Simulation summary

[VASP (PBEsol with hybrid band edges)] ZnO:Li (N_Li = 10^20.6 cm⁻³, T_growth = 1300 °C, anion share = 1): Fermi level EF at T = 300 K = 0.459 eV, log₁₀ of the solubility C_sol in cm⁻³ = 21.19, dopant chemical potential relative to saturation = -0.107 eV